Computed values

α-NiMoO4 (C2/m) by r2SCAN+U (remark: the magnetic order is undecided) => total magnetic moment per formula unit 0.00 Bohr magnetons
PdUSb2 (P4/nmm, no. 129) by mBEEF => net moment 0.00 μB/formula unit
NaBa4C12H8 (P3m1, no. 156) by r2SCAN+rVV10 => net magnetic moment 0.00 μB/formula unit
Mn2GaB (Pmn21) by GGA-PBEsol (remark: another spin order may be lower) => magnetic moment 3.81 μB per formula unit